Calculated properties

Compound & Space group & System & Method & Remark & Result \\
\hline
Cu2MnInSe4 & I-42m & - & r2SCAN meta-GGA & metallic, and in good metals electrons carry most of the heat & bulk over shear modulus 3.71; longitudinal sound speed 3.90 km/s; transverse sound speed 1.74 km/s; mean sound speed 1.96 km/s; Debye temperature 204 K; minimum lattice thermal conductivity 0.50 W/(m K) \\
SiSe & C2/m, No. 12 & (100) surface plane & r2SCAN+rVV10 & - & surface energy 0.12 J/m2 \\
ScTiO$_{3}$ (scandium titanium oxide) & R$\bar{3}$, No. 148 & - & r2SCAN+U & - & volume 11.2 Å³/atom \\
BaSr3Pd & Pmn21 & - & r2SCAN+rVV10 & - & magnetisation 0.018 T; spin polarisation at Fermi level -10 % \\
Cr$_{3}$Si deposited on 4H-SiC(0001) & - & - & r2SCAN meta-GGA & - & interface energy 2.72 J/m² \\
ScCu$_{2}$InO$_{4}$ (scandium copper indium oxide) & P$\bar{3}$m1, No. 164 & - & PET-OMat-S (machine-learned potential) & - & volume 13.6 Å³/atom \\
Ag$_{4}$TeF$_{2}$ & I4/mmm, No. 139 & - & HSE06+BSE & - & binding energy of the lowest direct exciton 0.392 eV; refractive index at 589 nm with excitons 2.459 \\
intermetallic Sr$_{2}$ZnHg$_{2}$Al & P$\bar{6}$m2, No. 187 & - & HSE06 hybrid DFT & doubtful: it includes the strain energy of another functional's geometry & energy of mixing from Sr2Zn3Al and Sr2Hg3Al in the P-6m2 structure -24.37 meV/atom \\
normal spinel TiMg$_{2}$O$_{4}$ & - & Cl$_\text{O}$ & r2SCAN with HSE06 band edges & further charges may be stable & transition level above valence band (+1/0) 4.11 eV; transition level below conduction band (+1/0) 2.19 eV \\
D019 Fe3Ga & P63/mmc & neutral Fe vacancy, Fe-rich & r2SCAN meta-GGA & - & unrelaxed formation energy 1.54 eV \\
Ca$_{9}$CdO$_{10}$ (calcium cadmium oxide) & C2/m, No. 12 & V$_\text{Cd}$ & r2SCAN with HSE06 band edges & further charges may be stable & emission width at 300 K (electron capture at charge -1) 0.55 eV \\
Pd$_{5}$PbSi (palladium lead silicide) & P4/mmm, No. 123 & - & r2SCAN meta-GGA & - & permittivity at 633 nm (ε1) -8.0; permittivity at 633 nm (ε2) 22 \\
ZrSnO4 & Cmmm & temperature: 300 & r2SCAN meta-GGA & - & lattice thermal conductivity along c at 300 K by the Boltzmann equation in r2SCAN 39.30 W/(m K) \\
TiAu2Al & Fm-3m & (110) surface, 4.5 Å film & r2SCAN meta-GGA & - & density of states within about 0.2 eV of the Fermi level 0.919 states/eV per atom \\
HfMoTi$_{2}$N$_{4}$ (hafnium molybdenum titanium nitride) & Pmmm, No. 47 & - & r2SCAN+D3(BJ)-ATM & doubtful: it includes the strain energy of another functional's geometry & formation energy -1.54 eV/atom \\
NaW$_{2}$O$_{9}$As & P2$_{1}$2$_{1}$2$_{1}$, No. 19 & Pm$_\text{Na}$, in the growth regime where the defect forms most readily & r2SCAN with HSE06 band edges & further charges may be stable & formation energy with Fermi level at valence band top (charge +2) -4.35 eV \\
intermetallic FeNiAl$_{2}$ & P4/mmm, No. 123 & - & r2SCAN meta-GGA & - & states at the Fermi level per eV per atom of its element (Fe 3d) 0.58; states at the Fermi level per eV per atom of its element (Ni 3d) 0.45; states at the Fermi level per eV per atom of its element (Al 3p) 0.11 \\
Hg$_{6}$SeTe$_{5}$ & Pmm2, No. 25 & - & DFT (PBEsol) & metallic, and in good metals electrons carry most of the heat; the lattice part leaves out scattering by electrons, so may be too high & lowest optical phonon at the zone centre (negative if imaginary) 17.48 cm⁻¹; mean lattice thermal conductivity at 300 K 1.229 W/(m K); mean lattice thermal conductivity at 300 K with a single isotope of each element 1.231 W/(m K) \\
Sn$_{3}$As$_{2}$Se$_{6}$ & P$\bar{3}$, No. 147 & - & DFT (PBEsol) & - & formation energy -0.22 eV/atom \\
AgCs$_{5}$O$_{2}$Te & P4/mmm, No. 123 & - & evGW0@r2SCAN & - & calculated smallest direct gap 2.375 eV \\
DyCsSiS$_{4}$ & P2$_{1}$2$_{1}$2$_{1}$, No. 19 & - & r2SCAN+rVV10 & - & hole mass (along b) 0.98 m_e; hole mass (along a) 3.0 m_e \\
Nb4CoAs & P4/mcc & (101) surface, 3.9 Å film & SevenNet-l3i5 (machine-learned potential) & - & surface energy 1.59 J/m2 \\
intermetallic Ti$_{2}$ZnAl$_{3}$ & Cmmm, No. 65 & - & DFT (PBEsol) & - & lowest optical phonon at the zone centre (negative if imaginary) 150.5 cm⁻¹; electron-phonon coupling constant λ 0.225; electrons' mean free path at 300 K 9.052 nm \\
cubic YSb(100) on a hexagonal K$_{3}$Sb(0001) substrate & - & - & r2SCAN+rVV10 & - & shortest distance across 3.48 Å; interface dipole 1.73 eV \\
RbTl$_{2}$ZnBr$_{5}$ (rubidium thallium zinc bromide) & I4/mcm, No. 140 & - & r2SCAN+rVV10 & - & hole mass (in the ab plane) 0.91 m_e; hole mass (along c) 7.5 m_e \\
CaBr$_{2}$·H$_{2}$O & Pnma, No. 62 & - & r2SCAN+SOC & - & valence spin splitting 0.00 meV; valence spin splitting coefficient α 0.00 eV Å; conduction spin splitting 0.00 meV; conduction spin splitting coefficient α 0.00 eV Å \\
ordered K$_{0.5}$Rb$_{0.5}$CdIrCl$_{6}$ & C2, No. 5 & - & WC & - & calculated band gap 2.14 eV \\
Sr$_{2}$MnHfO$_{6}$ (strontium manganese hafnium oxide) & I4/m, No. 87 & - & HSE06 hybrid DFT & - & sizes of the largest moments within atomic spheres (Mn) 2.60 μB \\
cubic BaO(100) on cubic GaP(100) & - & - & r2SCAN+rVV10 with HSE06 band edges & - & valence offset (film less substrate) -1.78 eV; conduction offset (film less substrate) -0.762 eV \\
Ca$_{2}$CoTiO$_{6}$ (calcium cobalt titanium oxide) & P2$_{1}$/c, No. 14 & - & r2SCAN+U & - & rms displacement along one axis at 0 K (Ca) 0.048 Å; rms displacement along one axis at 0 K (Co) 0.032 Å; rms displacement along one axis at 0 K (Ti) 0.039 Å; rms displacement along one axis at 0 K (O) 0.056 Å \\
GaAl$_{2}$Zn$_{3}$Au$_{3}$Ti$_{3}$ & P$\bar{1}$, No. 2 & - & r2SCAN meta-GGA & - & formation energy -0.40 eV/atom \\
ζ-Nb$_{2}$O$_{5}$ & - & - & r2SCAN meta-GGA & - & electron Frohlich coupling 2.32; electron polaron binding 212 meV; hole Frohlich coupling 3.76; hole polaron binding 354 meV; mean longitudinal polar phonon 89 meV \\